Computed values

crystal & space group & functional & result \\
\hline
Ca2Zn6Ge3 (calcium zinc germanide) & P-62m & r²SCAN & SC gap 0.064 meV; London penetration depth λ_L 77 nm; ξ 1400 nm; γ (with electron-phonon mass enhancement) 7.1 mJ/(K² mol of formula units); sum of the spin-up and spin-down DOS at the Fermi energy 0.19 per eV per atom; ħΩ_p 3.1 eV \\
HfTiN2 & P4/mmm & r²SCAN & SC gap 2.7 meV; relative spread of the superconducting gap 66 %; London penetration depth λ_L 36 nm; ξ 31 nm; γ (with electron-phonon mass enhancement) 7.7 mJ/(K² mol of formula units); sum of the spin-up and spin-down DOS at the Fermi energy 0.40 per eV per atom \\
spinel CuS4Zr2 & - & r²SCAN & SC gap 0.18 meV; relative spread of the superconducting gap 48 %; London penetration depth λ_L 75 nm; ξ 360 nm; γ (with electron-phonon mass enhancement) 9.5 mJ/(K² mol of formula units); sum of the spin-up and spin-down DOS at the Fermi energy 0.39 per eV per atom \\
SrSi6 (strontium silicide) & Cmcm & r²SCAN & SC gap 0.15 meV; relative spread of the superconducting gap 80 %; London penetration depth λ_L 51 nm; ξ 740 nm; γ (with electron-phonon mass enhancement) 6.2 mJ/(K² mol of formula units); sum of the spin-up and spin-down DOS at the Fermi energy 0.26 per eV per atom \\
Y2RuIrIn intermetallic & Imm2 & r²SCAN & SC gap 0.081 meV; London penetration depth λ_L 71 nm; ξ 740 nm; γ (with electron-phonon mass enhancement) 8.9 mJ/(K² mol of formula units); sum of the spin-up and spin-down DOS at the Fermi energy 0.52 per eV per atom; ħΩ_p 3.3 eV \\
rock-salt ScSe & Fm-3m & r²SCAN & SC gap 1.9 meV; relative spread of the superconducting gap 62 %; London penetration depth λ_L 51 nm; ξ 31 nm; γ (with electron-phonon mass enhancement) 6.9 mJ/(K² mol of formula units); sum of the spin-up and spin-down DOS at the Fermi energy 0.60 per eV per atom \\